First-principles data

1. orthorhombic Ga2Sr3Si2 (space group Immm): r²SCAN mass per unit volume 4.04 g/cm3, signed distance to the hull of all other phases (positive above) -14 meV atom⁻¹, E_coh 3.50 eV atom⁻¹, density of states at the Fermi energy 0.27 per eV per atom
2. tetragonal TiCu2Cs2Se4 (space group P42/mcm): r2SCAN+rVV10 average QTAIM atomic volume of Cs 34.7 Å3, average QTAIM atomic volume of Cu 15.3 Å3, average QTAIM atomic volume of Ti 10.5 Å3, average QTAIM atomic volume of Se 32.8 Å3
3. Sr2InBiN (space group P4/mmm): r2SCAN+rVV10 unscreened intraband plasma energy 3.18 eV, lowest unscreened intraband plasma energy over electric-field directions 2.07 eV, lowest plasmon frequency 1.14 eV, threshold photon energy ħω_ib for interband absorption 1.07 eV, spectral width of the transmission window above the plasmon 0.00 eV, fraction of incident sunlight absorbed by an opaque specimen 51 %
4. SrY2O4(001) (Pnma)/Ca2GeO4(100) (Pnma) interface: r2SCAN+rVV10 with HSE06 band edges valence-band offset (SrY2O4 minus Ca2GeO4) 0.73 eV, conduction-band offset (SrY2O4 minus Ca2GeO4) 0.58 eV
5. monoclinic NpK3Sb2Te6 (space group C2/m): r2SCAN+rVV10 E_coh 3.24 eV atom⁻¹, mass per unit volume 5.28 g/cm3, formation energy per atom including spin-orbit coupling -0.854 eV atom⁻¹
6. orthorhombic In4AuRhSr2 (space group Amm2): r²SCAN formation enthalpy -0.62 eV atom⁻¹
7. monoclinic Ba6Sb2NSe (space group P21/c): r2SCAN+rVV10 total spin magnetic moment with spin-orbit coupling 0.97 μB per formula unit
8. rhombohedral BiTlSe2 (space group R-3m): r2SCAN+rVV10 and r2SCAN Fröhlich coupling constant α for electrons 0.471, electron polaron binding energy 8.4 meV, electron effective mass including polaronic renormalisation 0.13 m0, valence-band Fröhlich constant 0.503, binding energy of the hole polaron 8.9 meV, hole polaron effective mass 0.15 m0
9. monoclinic ordered W0.3125Mo0.6875 (space group Pm): r²SCAN first-neighbor distance r(Mo–Mo) 2.73 Å, minimum tungsten–molybdenum bond distance d_min 2.73 Å
10. tetragonal RuNb2Hf2 (space group I4/mmm): r²SCAN (remark: metallic, and in good metals electrons carry most of the heat) B/G 2.59, longitudinal wave speed cL 4.59 km s⁻¹, transverse wave speed cT 2.32 km s⁻¹, average elastic wave velocity vm 2.60 km s⁻¹, θ_Debye 294 K, minimum lattice thermal conductivity 0.74 W/m·K
11. triclinic C18H17N3 (space group P-1): r2SCAN + SOC hole-band spin splitting 0.00 meV, k-linear spin-splitting coefficient of the valence band 0.00 eV Å, CB spin splitting 0.00 meV, linear spin-splitting coefficient of the conduction band 0.00 eV Å
12. Ru2Si–InP(100) interface: r2SCAN with HSE06 band edges (remark: this method failed a lab check: a barrier's change between two contacts on one III–V crystal; this method failed a lab check: a barrier's change between two nitrides or other such compounds on Si or Ge) n-type Schottky barrier 0.39 eV, p-type Schottky barrier 0.94 eV